## AgAu$_3$Sn in C2/c
HSE06 hybrid DFT results
unit-cell volume (20 atoms): 373.1 Å³

## ScGaAl$_2$O$_6$ in Pna2$_1$
r2SCAN meta-GGA results
cell volume V: 402.4 Å³
number of atoms in the cell: 40